compound & symmetry & theory & result \\
\hline
Sc$_{4}$Zn$_{2}$Ga$_{5}$ & P2/m, monoclinic & r2SCAN meta-GGA & product of resistivity and electron mean free path along the least favourable axis 20.0 ×10⁻¹⁶ Ω m² \\
Ca$_{2}$NiAl$_{4}$Si$_{2}$ & I4/mmm, tetragonal & r2SCAN meta-GGA & product of resistivity and electron mean free path along the least favourable axis 57.5 ×10⁻¹⁶ Ω m² \\
BaPtAuZn$_{2}$ & I4mm, tetragonal & r2SCAN meta-GGA & product of resistivity and electron mean free path along the least favourable axis 16.4 ×10⁻¹⁶ Ω m² \\
Er$_{2}$NiSn$_{6}$ & Cmmm, orthorhombic & r2SCAN meta-GGA & product of resistivity and electron mean free path along the least favourable axis 49.6 ×10⁻¹⁶ Ω m² \\
ThGaAl & P-6m2, hexagonal & r2SCAN meta-GGA & product of resistivity and electron mean free path along the least favourable axis 62.7 ×10⁻¹⁶ Ω m² \\
V$_{8}$Al$_{4}$C$_{3}$N & P-3m1, trigonal & r2SCAN meta-GGA & product of resistivity and electron mean free path along the least favourable axis 52.2 ×10⁻¹⁶ Ω m² \\
Sc$_{5}$MgPd$_{6}$ & Immm, orthorhombic & r2SCAN meta-GGA & product of resistivity and electron mean free path along the least favourable axis 13.2 ×10⁻¹⁶ Ω m² \\
Ti2NiAs & P21/m & r2SCAN meta-GGA & product of resistivity and electron mean free path along the least favourable axis 29.0 ×10⁻¹⁶ Ω m² \\
Mg$_{3}$ZrRh$_{4}$ & P4/mmm, tetragonal & r2SCAN meta-GGA & product of resistivity and electron mean free path along the least favourable axis 13.4 ×10⁻¹⁶ Ω m² \\
LaPdCuAl5 & Imm2 & r2SCAN meta-GGA & product of resistivity and electron mean free path along the least favourable axis 20.7 ×10⁻¹⁶ Ω m² \\
BaCu$_{4}$Si$_{2}$ & Cmmm, orthorhombic & r2SCAN meta-GGA & product of resistivity and electron mean free path along the least favourable axis 16.6 ×10⁻¹⁶ Ω m² \\
Ba$_{2}$MnPt$_{3}$Sb$_{4}$ & P-4m2, tetragonal & r2SCAN+rVV10 & product of resistivity and electron mean free path along the least favourable axis 66.7 ×10⁻¹⁶ Ω m²; spin polarization of the current 32 % \\
La6Pt5Cu & P-1 & r2SCAN meta-GGA & product of resistivity and electron mean free path along the least favourable axis 24.2 ×10⁻¹⁶ Ω m² \\
YAu$_{2}$Zn$_{6}$ & P4/mmm, tetragonal & r2SCAN meta-GGA & product of resistivity and electron mean free path along the least favourable axis 13.1 ×10⁻¹⁶ Ω m² \\
La2AuGa & P4/mmm & r2SCAN meta-GGA & product of resistivity and electron mean free path along the least favourable axis 15.6 ×10⁻¹⁶ Ω m² \\
ScPdIn & P-62m, hexagonal & r2SCAN meta-GGA & product of resistivity and electron mean free path along the least favourable axis 24.4 ×10⁻¹⁶ Ω m² \\